Calculated properties

DFT-r2SCAN run on MnFe2Al3 (Pmmm) finished: density = 5.21 g/cm³
DFT-r2SCAN run on BaSc2Se4 (P2/m) finished: density = 4.43 g/cm³, energy above competing phases = 44 meV/atom, cohesive energy = 4.97 eV/atom
r2SCAN+rVV10 run on melt-quenched amorphous Al0.39Si0.31Hf0.21Zr0.09OxNy (N/(N+O) = 0.5) (remark: a learned potential made the glass) finished: density = 5.02 g/cm³
DFT-r2SCAN run on Cr2IrB6 (Cmcm) finished: density = 8.00 g/cm³, energy above competing phases = 13 meV/atom, cohesive energy = 5.99 eV/atom, states at Fermi level = 0.23 per eV per atom